Computed values

Task: estimate the r2SCAN+rVV10 result for YRhGe (Pnma).
Answer: magnetic moment per formula unit 0.00 μB

Task: estimate the r2SCAN+rVV10 result for spinel CuIn5S8.
Answer: magnetic moment per formula unit 0.00 μB

Task: estimate the r2SCAN+rVV10 result for Ag5AsS4Cl2 (Amm2).
Answer: magnetic moment per formula unit 0.00 μB

Q: What does r2SCAN meta-GGA give for Zr6Ru7Al16 (Fm-3m)?
A: The magnetic moment per formula unit is 0.00 μB.

Task: estimate the r2SCAN meta-GGA result for WRu (Pmma).
Answer: magnetic moment per formula unit 0.00 μB

Q: What does BLYP give for FeIr2Ni8 (C2/m) (remark: another spin order may be lower)?
A: The magnetic moment per formula unit is 8.12 μB.

Q: What does r2SCAN meta-GGA give for CePt2GeSi (P4/nmm)?
A: The magnetic moment per formula unit is 0.00 μB.

Q: What does DFT (PBEsol) give for MnNi3Sn8 (P422) (remark: another spin order may be lower)?
A: The magnetic moment per formula unit is 2.37 μB.

Task: estimate the r2SCAN meta-GGA result for WRe9Ru2Os3 (P-62m).
Answer: magnetic moment per formula unit 0.00 μB

Q: What does HSE06 hybrid DFT give for CaCu4P2 (R-3m)?
A: The magnetic moment per formula unit is 0.00 μB.

Task: estimate the r2SCAN+rVV10 result for PbSnTeSe (R3m).
Answer: magnetic moment per formula unit 0.00 μB

Q: What does DFT-LDA give for Au2HfIn (Fm-3m)?
A: The magnetic moment per formula unit is 0.00 μB.

Task: estimate the r2SCAN meta-GGA result for Mg8TiHg7 (P4mm) (remark: the magnetic order is undecided).
Answer: magnetic moment per formula unit 1.19 μB

Task: estimate the DFT (PBEsol) result for ScMo7 (Im-3m).
Answer: magnetic moment per formula unit 0.00 μB

Q: What does r2SCAN meta-GGA give for thallium metavanadate (Pbcm)?
A: The magnetic moment per formula unit is 0.00 μB.

Task: estimate the AM05 result for Mn2PtPd3Ni6 (Pmm2) (remark: another spin order may be lower).
Answer: magnetic moment per formula unit 12.48 μB

Task: estimate the r2SCAN meta-GGA result for Pd13Te2 (P-1).
Answer: magnetic moment per formula unit 0.00 μB

Q: What does r2SCAN meta-GGA give for InAlO3 (P63/mmc)?
A: The magnetic moment per formula unit is 0.00 μB.

Q: What does r2SCAN+rVV10 give for NiCu4P2 (P4/mmm)?
A: The magnetic moment per formula unit is 0.00 μB.

Q: What does DFT-LDA give for MnSn2 (I4/mcm) (remark: other calculations of this phase find no net moment)?
A: The magnetic moment per formula unit is 2.41 μB.

Task: estimate the rev-vdW-DF2 result for VMoS2TeSe (Pm) (remark: another spin order may be lower).
Answer: magnetic moment per formula unit 0.73 μB

Task: estimate the r2SCAN meta-GGA result for MgPdCu2AgBi (Cm).
Answer: magnetic moment per formula unit 0.00 μB

Q: What does r2SCAN meta-GGA give for MnTi3V8O28 (R-3)?
A: The magnetic moment per formula unit is 0.00 μB.

Task: estimate the r2SCAN meta-GGA result for Rh7CuGe8 (Pm).
Answer: magnetic moment per formula unit 0.00 μB